Calculated properties

Q: What does r²SCAN+U give for NiHfF6 [R-3, #148]?
A: The vibrational entropy S_vib at T = 50 K is 17.6 J/(mol K), the vibrational entropy S_vib at T = 100 K is 60.0 J/(mol K), the vibrational entropy S_vib at T = 200 K is 140.0 J/(mol K), the vibrational entropy S_vib at T = 298 K is 202.4 J/(mol K), the vibrational entropy S_vib at T = 600 K is 328.8 J/(mol K) and the vibrational entropy S_vib at T = 1000 K is 427.2 J/(mol K).

Task: estimate the r2SCAN result for La2PdAu [P21/m, #11].
Answer: distance to the convex hull 8 meV per atom, energy of cohesion 4.71 eV per atom, N(EF) 0.90 per eV per atom, unrenormalized Sommerfeld coefficient γ0 8.52 mJ/(mol K²), density 9.03 g cm⁻³ and formation energy per atom including spin-orbit coupling -0.879 eV per atom

Task: estimate the r2SCAN result for Sc3Mg3IrGe2 [P-62m, #189].
Answer: distance to the convex hull 0.0 meV per atom, energy of cohesion 4.27 eV per atom, N(EF) 0.48 per eV per atom, unrenormalized Sommerfeld coefficient γ0 10.08 mJ/(mol K²), density 5.28 g cm⁻³ and formation energy per atom including spin-orbit coupling -0.701 eV per atom

Task: estimate the r2SCAN result for chromium phosphide (CrP) [Pnma, #62].
Answer: heat capacity Cv at 50 K 4.0 J/(mol K), heat capacity Cv at 100 K 18.2 J/(mol K), heat capacity Cv at 200 K 36.4 J/(mol K), heat capacity Cv at 298 K 43.0 J/(mol K), heat capacity Cv at 600 K 48.0 J/(mol K) and heat capacity Cv at 1000 K 49.2 J/(mol K)

Q: What does r2SCAN give for Ni2Cu5Zn2 [Cm, #8]?
A: The distance to the convex hull is 38 meV per atom, the energy of cohesion is 3.60 eV per atom, the N(EF) is 0.37 per eV per atom, the unrenormalized Sommerfeld coefficient γ0 is 7.74 mJ/(mol K²) and the density is 9.05 g cm⁻³.

Q: What does PBEsol+DMFT give for LaRuPbSi [P21/m, #11] (uniaxial strain ε = +2% along [010])?
A: The γ is 3.764 mJ/(mol K²).

Task: estimate the r2SCAN result for Mn5Rh6Zn [Immm, #71].
Answer: distance to the convex hull 2 meV per atom, energy of cohesion 4.62 eV per atom, N(EF) 0.68 per eV per atom, unrenormalized Sommerfeld coefficient γ0 19.2 mJ/(mol K²) and density 9.59 g cm⁻³

Task: estimate the r2SCAN result for Ca3NTe [Pm-3m, #221].
Answer: distance to the convex hull 115 meV per atom, energy of cohesion 3.87 eV per atom, N(EF) 0.31 per eV per atom, unrenormalized Sommerfeld coefficient γ0 3.70 mJ/(mol K²), density 3.82 g cm⁻³ and formation energy per atom including spin-orbit coupling -1.200 eV per atom

Task: estimate the PBEsol+DMFT result for Co3AlNi2 [P3m1, #156].
Answer: γ 71.10 mJ/(mol K²)

Task: estimate the r2SCAN result for Nb2VRu3 [P4/mmm].
Answer: distance to the convex hull 57 meV per atom, energy of cohesion 6.33 eV per atom, N(EF) 0.96 per eV per atom, unrenormalized Sommerfeld coefficient γ0 13.62 mJ/(mol K²) and density 9.99 g cm⁻³

Task: estimate the r2SCAN result for ordered Hf0.25Zr0.75Nb2 [R3m, #160].
Answer: distance to the convex hull 63 meV per atom, energy of cohesion 6.19 eV per atom, N(EF) 1.79 per eV per atom, unrenormalized Sommerfeld coefficient γ0 12.69 mJ/(mol K²), density 8.24 g cm⁻³ and formation energy per atom including spin-orbit coupling 0.055 eV per atom

Task: estimate the r²SCAN+rVV10 result for amorphous Ge8Sb56S36 (at.%) (remark: a learned potential made the glass).
Answer: vibrational entropy at 300 K 4.87 k_B per atom and ZPVE 27.7 meV per atom

Task: estimate the PBEsol+DMFT result for Fe2NiZnN [P4/mmm, #123].
Answer: γ 63.90 mJ/(mol K²)

Q: What does r2SCAN give for Ba4Ge2O [P21/m, #11]?
A: The distance to the convex hull is 106 meV per atom, the energy of cohesion is 3.86 eV per atom, the N(EF) is 0.17 per eV per atom, the unrenormalized Sommerfeld coefficient γ0 is 2.73 mJ/(mol K²) and the density is 4.84 g cm⁻³.

Q: What does r²SCAN+rVV10 give for Y6PTe3S2 [C2/m, #12]?
A: The distance to the convex hull is 19 meV per atom, the energy of cohesion is 5.52 eV per atom, the N(EF) is 0.30 per eV per atom, the unrenormalized Sommerfeld coefficient γ0 is 8.4 mJ/(mol K²), the density is 5.58 g cm⁻³ and the formation energy per atom including spin-orbit coupling is -1.910 eV per atom.

Q: What does r²SCAN+U give for FeAlTeO6 [P-31c]?
A: The vibrational entropy S_vib at T = 50 K is 3.6 J/(mol K), the vibrational entropy S_vib at T = 100 K is 20.7 J/(mol K), the vibrational entropy S_vib at T = 200 K is 73.8 J/(mol K), the vibrational entropy S_vib at T = 298 K is 126.9 J/(mol K), the vibrational entropy S_vib at T = 600 K is 254.7 J/(mol K) and the vibrational entropy S_vib at T = 1000 K is 362.7 J/(mol K).

Task: estimate the PBEsol+DMFT result for the (110) face of CrMn2Al [P4/mmm, #123] (4.0 Å slab).
Answer: γ 64.52 mJ/(mol K²)

Q: What does r2SCAN give for LaFeZnAl2 [P4/mmm, #123]?
A: The distance to the convex hull is 160 meV per atom, the energy of cohesion is 3.71 eV per atom, the N(EF) is 0.31 per eV per atom, the unrenormalized Sommerfeld coefficient γ0 is 3.65 mJ/(mol K²) and the density is 5.26 g cm⁻³.

Q: What does r2SCAN give for Hf4Ti2In3 [C2/m, #12]?
A: The distance to the convex hull is 34 meV per atom, the energy of cohesion is 4.86 eV per atom, the N(EF) is 0.75 per eV per atom, the unrenormalized Sommerfeld coefficient γ0 is 15.93 mJ/(mol K²), the density is 10.27 g cm⁻³ and the formation energy per atom including spin-orbit coupling is -0.192 eV per atom.

Q: What does r2SCAN give for ZrGa3 [I4/mmm, #139]?
A: The distance to the convex hull is 12 meV per atom, the energy of cohesion is 4.06 eV per atom, the N(EF) is 0.26 per eV per atom, the unrenormalized Sommerfeld coefficient γ0 is 2.44 mJ/(mol K²) and the density is 7.25 g cm⁻³.
In the lab, ZrGa3 (tetragonal, I4/mmm) shows a Sommerfeld coefficient of 2.5 mJ/(mol K²).

Q: What does PBEsol+DMFT give for AlB2-type niobium diboride (NbB2) [P6/mmm, #191]?
A: The γ is 2.565 mJ/(mol K²).
Experimentally, it has a Sommerfeld coefficient of 2.361 mJ/(mol K²).

Task: estimate the r2SCAN result for ZrCrCo4 [F-43m].
Answer: distance to the convex hull 51 meV per atom, energy of cohesion 4.79 eV per atom, N(EF) 1.19 per eV per atom, unrenormalized Sommerfeld coefficient γ0 16.86 mJ/(mol K²) and density 7.97 g cm⁻³

Task: estimate the PBEsol+DMFT result for VMo2N3 [R32, #155].
Answer: γ 9.390 mJ/(mol K²)

Task: estimate the r²SCAN+rVV10 result for amorphous SiO2–BaO (83 mol% SiO2, 17 mol% BaO) (remark: a learned potential made the glass).
Answer: vibrational entropy at 300 K 2.01 k_B per atom and ZPVE 96.6 meV per atom

Q: What does PBEsol+DMFT at 600 K with a fixed double counting give for Y3FeAl3Si2 [P-62m, #189]?
A: The share of the density of states projected onto magnetic ions at the poorer gap edge in dynamical mean-field theory (0 if there is no gap or a wide band sets it) is 0.00 % and the electronic heat capacity coefficient by DMFT is 14.4 mJ/(mol K²).

Task: estimate the r2SCAN result for Mg8Zn2Sn [C2/m, #12].
Answer: distance to the convex hull 55 meV per atom, energy of cohesion 1.87 eV per atom, N(EF) 0.33 per eV per atom, unrenormalized Sommerfeld coefficient γ0 8.5 mJ/(mol K²), density 3.20 g cm⁻³ and formation energy per atom including spin-orbit coupling -0.061 eV per atom

Task: estimate the r2SCAN result for Fe4Rh5Pt [P4/mmm].
Answer: distance to the convex hull 41 meV per atom, energy of cohesion 5.34 eV per atom, N(EF) 0.54 per eV per atom, unrenormalized Sommerfeld coefficient γ0 12.7 mJ/(mol K²), density 11.29 g cm⁻³ and formation energy per atom including spin-orbit coupling -0.180 eV per atom

Task: estimate the PBEsol+DMFT result for CrMoC [Ima2].
Answer: γ 7.731 mJ/(mol K²)

Task: estimate the r2SCAN result for Ti6VIr5 [Cmmm].
Answer: distance to the convex hull 13 meV per atom, energy of cohesion 6.56 eV per atom, N(EF) 0.45 per eV per atom, unrenormalized Sommerfeld coefficient γ0 12.6 mJ/(mol K²), density 12.2 g cm⁻³ and formation energy per atom including spin-orbit coupling -0.862 eV per atom

Q: What does r2SCAN give for YNi2Zn10 [Fmmm, #69]?
A: The distance to the convex hull is 43 meV per atom, the energy of cohesion is 2.42 eV per atom, the N(EF) is 0.39 per eV per atom, the unrenormalized Sommerfeld coefficient γ0 is 12.1 mJ/(mol K²) and the density is 7.61 g cm⁻³.

Q: What does r2SCAN give for TiV4Mo3 [P4/mmm]?
A: The distance to the convex hull is 36 meV per atom, the energy of cohesion is 5.11 eV per atom, the N(EF) is 0.96 per eV per atom, the unrenormalized Sommerfeld coefficient γ0 is 18.00 mJ/(mol K²) and the density is 7.71 g cm⁻³.

Task: estimate the PBEsol+DMFT result for MnSi4 [I4/mmm, #139].
Answer: γ 15.050 mJ/(mol K²)